Calculated properties

formula & symmetry & theory & result \\
\hline
LiCoGa₂ & Fm-3m, no. 225 & r2SCAN & unit cell volume 195.8 Å³; number of formula units Z 4 \\
Li₃AuS₂ & P4₂/mcm, no. 132 & r²SCAN+rVV10 & cell volume V (12 atoms) 206.6 Å³ \\
Ni₁₆Si₃₁B & I-43m, no. 217 & r2SCAN & volume of the conventional unit cell 1230 Å³; number of atoms in the cell 96 \\
AgAu2PSe4 & I-42m & SCAN0 & unit cell volume 383.4 Å³; number of formula units Z 2 \\